stannite InZn₂CuSe₄
functional: r²SCAN
volume of the unit cell: 377.8 Å³
number of atoms in the cell: 16

MoNb₂CN₂ in Amm2
functional: r²SCAN+SOC
cell volume (Z = 2): 129.2 Å³
volume per atom: 10.76 Å³

W5N6 in P63/mcm
functional: MACE-MPA-0 (machine-learned potential)
volume of the conventional unit cell (22 atoms): 227.0 Å³
volume per atom: 10.32 Å³

bismuth ruthenium aluminum oxide (Bi₂RuAlO₆) in P4/mmm
functional: CHGNet 0.3.0 (machine-learned potential)
cell volume V (10 atoms): 118.9 Å³
volume per atom: 11.89 Å³